First-principles data

Compound, Space group, System, Theory, Result
lanthanum uranium selenide (La2USe5), "Pnma, no. 62", -, r2SCAN+rVV10, "electrons per atom (filled shells, Se 4p) 4.5; band centre from the valence band top (filled shells, Se 4p) -2.76 eV"
InO(OH), Pmn21, holes, r2SCAN + SOC, highest power factor over relaxation time (300 K) 20 ×10¹⁰ W/(m K² s); highest power factor over relaxation time (600 K) 46 ×10¹⁰ W/(m K² s); highest power factor over relaxation time (900 K) 53 ×10¹⁰ W/(m K² s)